We ran r²SCAN+rVV10 and r²SCAN on ordered Zr0.75Ti0.25S2 in R-3m and found that its electron Frohlich coupling is 1.53, its electron polaron binding is 53 meV, its electron polaron mass is 0.80 m_e, its hole Frohlich coupling is 1.74, its hole polaron binding is 63 meV and its hole polaron mass is 1.2 m_e.
We ran r2SCAN on intermetallic La4Mg5Co2 in P2/m and found that its mean Bader basin volume (La) is 27.6 Å³, its mean Bader basin volume (Mg) is 26.9 Å³ and its mean Bader basin volume (Co) is 25.9 Å³.
We ran r²SCAN+U on CoV3O8 (cobalt vanadium oxide) in Iba2 and found that its electrons per atom (filled shells, Co 3d) is 7.1, its band centre from the valence band top (filled shells, Co 3d) is -3.06 eV, its electrons per atom (filled shells, V 3d) is 2.9, its band centre from the valence band top (filled shells, V 3d) is -4.23 eV, its electrons per atom (filled shells, O 2p) is 4.8 and its band centre from the valence band top (filled shells, O 2p) is -3.80 eV.
When Pt5InAs in P4/mmm is calculated with r²SCAN + spin-orbit coupling (remark: The undoped crystal's own electrons and holes change the coefficient by 10 μV/K or more up to 10²⁰ per cm³ at 300 K, up to 10²¹ at 600 K and up to 10²¹ at 900 K, and the second set's often at heavier doping and lower temperature too. Those values, of which some even have their sign reversed, hang on the overlap, and on giving electrons and holes the same relaxation time. r2SCAN can close a real gap. HSE06 gives these bands no gap), the undoped Seebeck coefficient with scattering by density of states (300 K) is 11 μV/K, the undoped Seebeck coefficient with scattering by density of states (600 K) is 11 μV/K and the undoped Seebeck coefficient with scattering by density of states (900 K) is 10 μV/K.
We ran r2SCAN on intermetallic Nb2Rh9Cu in P4/mmm and found that its permittivity at 633 nm (ε1) is -7.2 and its permittivity at 633 nm (ε2) is 39.
We ran r2SCAN on Pb4CdSe2STe2 in Cm and found that its hole mass (harmonic mean over directions) is 0.258 m_e and its energy of mixing from Pb4CdSe3Te2 and Pb4CdS3Te2 in the R-3m structure is 1.070 meV/atom.
When Ni on As's site in CsAsSe2 in Pbca is calculated with HSE06, the transition level above valence band (+1/0) is 0.01 eV, the transition level below conduction band (+1/0) is 1.99 eV, the transition level above valence band (0/-1) is 0.28 eV and the transition level below conduction band (0/-1) is 1.73 eV.
When La2(CN2)3 in C2/m is calculated with r2SCAN, the energy above hull is 0.0 meV/atom, the cohesive energy is 6.33 eV/atom and the density is 4.00 g/cm³.
When C8H10BLiO10 in P-1 is calculated with r²SCAN+rVV10, the volume is 9.6 Å³/atom.
We ran r²SCAN+rVV10 with HSE06 band edges on the point defect V_{Al} in Sr2TbAlSe5 (strontium terbium aluminum selenide) in Cmc2_1 (at the defect's most favorable μ limit) (remark: further charges may be stable) and found that its formation energy with Fermi level at valence band top (charge +1) is 0.74 eV, its formation energy with Fermi level at valence band top (charge 0) is 2.14 eV, its formation energy with Fermi level at valence band top (charge -1) is 2.52 eV, its formation energy with Fermi level at valence band top (charge -2) is 3.73 eV and its formation energy with Fermi level at valence band top (charge -3) is 5.60 eV.
When Am2I5 (americium iodide) in P2_1/m is calculated with r²SCAN+rVV10, the calculated whole band gap of the insulating spin is 3.20 eV.
When AgAl3P2Se2 in P-4m2 is calculated with PBEsol, the bulk modulus is 73 GPa.
We ran r2SCAN on Ta2Co2Pd in P4/mbm and found that its states at the Fermi level is 0.42 per eV per atom.
We ran r²SCAN + spin-orbit coupling on p-type carriers in Hg2ZnSe3 (mercury zinc selenide) in Cc (remark: The undoped crystal's own electrons and holes change the coefficient by 10 μV/K or more up to 10¹⁹ per cm³ at 300 K, up to 10²⁰ at 600 K and up to 10²⁰ at 900 K, and the second set's often at heavier doping and lower temperature too. Those values, of which some even have their sign reversed, hang on the gap, and on giving electrons and holes the same relaxation time. r2SCAN usually makes a gap too narrow. HSE06 gives these bands a gap of 0.47 eV) and found that its Seebeck coefficient at 600 K (doping 1e+18 per cm³) is -62 μV/K, its Seebeck coefficient at 600 K (doping 1e+19 per cm³) is 92 μV/K, its Seebeck coefficient at 600 K (doping 1e+20 per cm³) is 208 μV/K and its Seebeck coefficient at 600 K (doping 1e+21 per cm³) is 90 μV/K.
We ran r²SCAN+rVV10 on trigonal Si3N4(10-10) with a cubic GaN(110) overlayer and found that its work of separation is 2.77 J/m², its shortest distance across is 1.71 Å and its interface dipole is 0.44 eV.
When RuTiTaO6 in P42nm (-1% biaxial strain in the (001) plane) is calculated with BEEF-vdW, the net magnetic moment is 0.11 μB/atom.